First-principles data

hexagonal CaNi3Ge2 (calcium nickel germanide) (P6/mmm) by DFT-r2SCAN -> electrons per atom (filled shells, Ni 3d) 8.9, band centre from the Fermi level (filled shells, Ni 3d) -2.12 eV, electrons per atom (filled shells, Ge 4s) 1.5, band centre from the Fermi level (filled shells, Ge 4s) -9.53 eV, electrons per atom (filled shells, Ge 4p) 3.2, band centre from the Fermi level (filled shells, Ge 4p) -4.03 eV
orthorhombic Ti-Ir-Al compound TiIr2Al8 (Immm) by DFT-r2SCAN -> electrons per atom (filled shells, Ti 3d) 3.2, band centre from the Fermi level (filled shells, Ti 3d) -1.31 eV, electrons per atom (filled shells, Ir 5d) 8.2, band centre from the Fermi level (filled shells, Ir 5d) -3.45 eV, electrons per atom (filled shells, Al 3p) 2.1, band centre from the Fermi level (filled shells, Al 3p) -4.00 eV